Simulation summary

With r²SCAN, we obtain for Ir$_{2}$TaZrSr (space group I-4m2) a ΔE$_{hull}$ of 30 meV atom⁻¹, an E$_{coh}$ of 6.58 eV per atom, a DOS at the Fermi level of 0.57 per eV per atom, a γ$_{band}$ of 6.75 mJ/(mol K²), a ρ$_{calc}$ of 11.2 g/cm³ and a formation energy per atom including spin-orbit coupling of -0.642 eV per atom. With r²SCAN+rVV10, we obtain for In$_{2}$FeTeSe$_{3}$ (space group P1) a heat capacity at 50 K and constant volume of 72.8 J/(mol K), a heat capacity at 100 K and constant volume of 126.0 J/(mol K), a heat capacity at 200 K and constant volume of 158.9 J/(mol K), a heat capacity at 298 K and constant volume of 167.3 J/(mol K), a heat capacity at 600 K and constant volume of 172.9 J/(mol K) and a heat capacity at 1000 K and constant volume of 173.6 J/(mol K). With r²SCAN, we obtain for Al$_{3}$AgAs$_{2}$Se$_{2}$ (space group P-4m2) a vibrational entropy S$_{vib}$ at T = 50 K of 36.8 J/(mol K), a vibrational entropy S$_{vib}$ at T = 100 K of 94.4 J/(mol K), a vibrational entropy S$_{vib}$ at T = 200 K of 189.6 J/(mol K), a vibrational entropy S$_{vib}$ at T = 298 K of 258.4 J/(mol K), a vibrational entropy S$_{vib}$ at T = 600 K of 389.6 J/(mol K) and a vibrational entropy S$_{vib}$ at T = 1000 K of 490.4 J/(mol K). With r²SCAN, we obtain for Al$_{2}$NiY (space group Cmcm) a vibrational entropy S$_{vib}$ at T = 50 K of 6.4 J/(mol K), a vibrational entropy S$_{vib}$ at T = 100 K of 28.8 J/(mol K), a vibrational entropy S$_{vib}$ at T = 200 K of 75.2 J/(mol K), a vibrational entropy S$_{vib}$ at T = 298 K of 109.6 J/(mol K), a vibrational entropy S$_{vib}$ at T = 600 K of 175.6 J/(mol K) and a vibrational entropy S$_{vib}$ at T = 1000 K of 225.6 J/(mol K). With r²SCAN, we obtain for LaAu2Sn2 (space group P4/nmm) a ΔE$_{hull}$ of 0.0 meV atom⁻¹, an E$_{coh}$ of 4.12 eV per atom, a DOS at the Fermi level of 0.40 per eV per atom, a γ$_{band}$ of 4.65 mJ/(mol K²), a ρ$_{calc}$ of 10.45 g/cm³ and a formation energy per atom including spin-orbit coupling of -0.679 eV per atom. Calculations on amorphous ZnO-ZrO$_{2}$-In$_{2}$O$_{3}$ (22.9 mol% ZrO$_{2}$ and 4.2 mol% In$_{2}$O$_{3}$, balance ZnO) with r²SCAN+rVV10 (remark: a learned potential made the glass) yield a vibrational entropy at 300 K of 2.74 k_B per atom and a zero-point energy of 59.5 meV atom⁻¹. With r²SCAN, harmonic, at constant volume, we obtain for Ni$_{4}$TiH (space group Cmmm) a harmonic heat capacity at 298 K by r2SCAN of 124.2 J/(mol K). With PBEsol+DMFT, we obtain for Hg$_{2}$PdZr (space group P4/mmm) an electronic specific-heat coefficient γ of 8.604 mJ/(mol K²). With r²SCAN, we obtain for B2 CoSi a ΔE$_{hull}$ of 154 meV atom⁻¹, an E$_{coh}$ of 5.02 eV per atom, a DOS at the Fermi level of 0.29 per eV per atom, a γ$_{band}$ of 1.36 mJ/(mol K²) and a ρ$_{calc}$ of 6.85 g/cm³. Experiment gives CoSi (P213) a Sommerfeld coefficient of 1.3 mJ/(mol K²) and a density of 6.56 g/cm³ (300 K). Calculations on Ag2HgSiS4 (space group Pmn21) with r²SCAN yield a heat capacity at 50 K and constant volume of 72.0 J/(mol K), a heat capacity at 100 K and constant volume of 116.0 J/(mol K), a heat capacity at 200 K and constant volume of 161.6 J/(mol K), a heat capacity at 298 K and constant volume of 179.2 J/(mol K), a heat capacity at 600 K and constant volume of 193.6 J/(mol K) and a heat capacity at 1000 K and constant volume of 197.6 J/(mol K). With r²SCAN, we obtain for Zn$_{3}$Pd$_{2}$Hf$_{3}$ (space group P-62m) a ΔE$_{hull}$ of 107 meV atom⁻¹, an E$_{coh}$ of 4.36 eV per atom, a DOS at the Fermi level of 0.71 per eV per atom, a γ$_{band}$ of 13.36 mJ/(mol K²), a ρ$_{calc}$ of 11.01 g/cm³ and a formation energy per atom including spin-orbit coupling of -0.394 eV per atom. Calculations on Co$_{10}$Fe$_{2}$K$_{3}$As$_{36}$ (space group P-3) with r²SCAN, harmonic, at constant volume yield a harmonic heat capacity at 298 K by r2SCAN of 1163 J/(mol K). Calculations on YLaC$_{4}$ (space group C2/m) with r²SCAN yield a ΔE$_{hull}$ of 38 meV atom⁻¹, an E$_{coh}$ of 6.75 eV per atom, a DOS at the Fermi level of 0.29 per eV per atom, a γ$_{band}$ of 4.14 mJ/(mol K²) and a ρ$_{calc}$ of 4.94 g/cm³. Calculations on NdNi2Cd20 (space group Fd-3m) with r²SCAN+DMFT at 600 K with a fixed double counting (remark: 4f levels left out) yield a magnetic-ion character at the poorer band edge in DMFT, set to 0 if gapless or if a wide band determines the gap of 0.00 % and an electronic heat capacity coefficient by DMFT of 19.8 mJ/(mol K²). Calculations on RuY$_{2}$B$_{6}$ (space group Pbam) with r²SCAN, quasi-harmonic to first order, at constant pressure, with the electrons' part, if any yield a heat capacity at constant pressure at 300 K (r2SCAN) of 151.2 J/(mol K). Calculations on Nb$_{3}$Rb$_{2}$Cl$_{9}$ (space group C2/m) with r²SCAN+rVV10 yield a heat capacity at 50 K and constant volume of 101 J/(mol K), a heat capacity at 100 K and constant volume of 207 J/(mol K), a heat capacity at 200 K and constant volume of 297 J/(mol K), a heat capacity at 298 K and constant volume of 323 J/(mol K), a heat capacity at 600 K and constant volume of 343 J/(mol K) and a heat capacity at 1000 K and constant volume of 347 J/(mol K).